With r2SCAN+rVV10, we obtain for Ba₂CuAuN in P4/mmm, tetragonal a g(E_F) of 0.59 per eV per atom.
Calculations on Pd₅PtAu₂ in Pbam, orthorhombic with DFT-r2SCAN yield a g(E_F) of 1.14 per eV per atom.
With DFT-r2SCAN, we obtain for ScZr5Ga3 in P63/mcm a g(E_F) of 0.77 per eV per atom.
Calculations on Y₃Rh₃Si₂ in Pnma, orthorhombic with DFT-r2SCAN yield a g(E_F) of 0.50 per eV per atom.
With DFT-r2SCAN, we obtain for Zr₄BiAs₂P in P-6m2, hexagonal a g(E_F) of 0.26 per eV per atom.
With DFT-r2SCAN, we obtain for Ca₂LaAg₃ in Cmmm, orthorhombic a g(E_F) of 0.67 per eV per atom.
With DFT-r2SCAN, we obtain for Mg2RhAu in Fm-3m a g(E_F) of 0.53 per eV per atom.
Calculations on Ag5Au3 in I-4m2 with DFT-r2SCAN yield a g(E_F) of 0.25 per eV per atom.
With r2SCAN+rVV10, we obtain for MnVTe₄ in P2/m, monoclinic a g(E_F) of 0.37 per eV per atom.
Calculations on HfRuPtGa in I-4m2, tetragonal with DFT-r2SCAN yield a g(E_F) of 0.22 per eV per atom.
With r2SCAN+rVV10, we obtain for La₄Te₇ in P-42m, tetragonal a g(E_F) of 0.14 per eV per atom.
With DFT-r2SCAN, we obtain for CaY₃Se₄ in I4/mmm, tetragonal a g(E_F) of 0.38 per eV per atom.
Calculations on SrRh2SnSb in P4/nmm with DFT-r2SCAN yield a g(E_F) of 0.53 per eV per atom.
With r2SCAN+U, we obtain for AgNiPd₂O₆ in C2/m, monoclinic a g(E_F) of 0.040 per eV per atom.
Calculations on Mg₂InBi₂ in P4/mbm, tetragonal with r2SCAN+rVV10 yield a g(E_F) of 0.34 per eV per atom.
With DFT-r2SCAN, we obtain for Hf₃SnB in Cmcm, orthorhombic a g(E_F) of 0.45 per eV per atom.
With DFT-r2SCAN, we obtain for Zr₂CBi in P6₃/mmc, hexagonal a g(E_F) of 0.45 per eV per atom.
With DFT-r2SCAN, we obtain for Mg2Ir2Al in Immm a g(E_F) of 0.34 per eV per atom.
Calculations on Ba₇Mn₈V₂O₁₀F₂₃ in Cmmm, orthorhombic with r2SCAN+U yield a g(E_F) of 0.069 per eV per atom.
Calculations on Mn₃Ni₄Zn in R-3m, rhombohedral with DFT-r2SCAN yield a g(E_F) of 0.35 per eV per atom.
With DFT-r2SCAN, we obtain for Sc₂TiGaN in P4/mmm, tetragonal a g(E_F) of 0.40 per eV per atom.
With DFT-r2SCAN, we obtain for Ba2Zn5Ge3 in Ibam a g(E_F) of 0.30 per eV per atom.
With DFT-r2SCAN, we obtain for TaNbCAs in P-3m1, trigonal a g(E_F) of 0.31 per eV per atom.
With DFT-r2SCAN, we obtain for Zr₂InSb₂ in P4/mbm, tetragonal a g(E_F) of 0.51 per eV per atom.